LiNbO3-type MgO$_{3}$Ti by DFT-r2SCAN -> r2SCAN-BTE phonon thermal conductivity at 300 K, maximised over all directions 12.74 W/mK